1. Li2Ba2RuO6 [C2/m, #12]: DFT-r2SCAN magnetization 0.17 T, degree of spin polarisation at the Fermi energy 100 %
2. Ba3Al2 [Cmmm, #65]: DFT-r2SCAN magnetization 0.012 T
3. In2TiCl5 [Cm]: r2SCAN+U+rVV10 magnetization 0.047 T
4. LaCo3P2 [Pmmn, #59]: DFT-r2SCAN magnetization 0.19 T, degree of spin polarisation at the Fermi energy 21 %